At the CHGNet 0.3.0+D3(BJ) (machine-learned potential) level, zinc-blende GaP [F-43m] shows a cell volume V of 161.2 Å³ and a number of atoms in the cell of 8.

At the r²SCAN level, V₁₂O₂₉ [P1] shows a cell volume V of 956.1 Å³ and a number of formula units Z of 2.